Calculated properties

Crystal & Space group & System & Functional & Remark & top zone-centre optical mode [cm-1] \\
\hline
PbGaIO$_{6}$ & P312, no. 149 & +1% biaxial strain in the (0001) plane, other dimensions held & DFT-r2SCAN & without LO-TO splitting & 684 \\
SrPdF6 & R-3m & - & PET-MAD-S 1.6+D3(BJ) (machine-learned potential) & without LO-TO splitting & 584 \\
PbH$_{3}$BrClF & Pnma, no. 62 & at 2 GPa & rVV10 & without LO-TO splitting & 1852 \\
Al$_{20}$Cr$_{2}$La & Fd-3m, no. 227 & - & DFT-r2SCAN & without LO-TO splitting & 413 \\
PdTiZr & P4/nmm, no. 129 & +1.6% biaxial strain in the (001) plane & EAM (force field) & doubtful: it relaxed to a cell whose proportions differ from the given one's by over 8%; without LO-TO splitting & 234 \\
AlPO$_{4}$ & I-4, no. 82 & - & DFT-r2SCAN & without LO-TO splitting & 1118 \\
TaNbV3 & Cm & at 9 GPa & DFT-r2SCAN & without LO-TO splitting & 244 \\
MnSr$_{3}$N$_{3}$ & Cmcm, no. 63 & - & DFT-r2SCAN & without LO-TO splitting & 716 \\